First-principles data

Compound	Space group	Method	g(E_F) [per eV per atom]
Ca₂Ag	C2/m	DFT-r2SCAN	0.71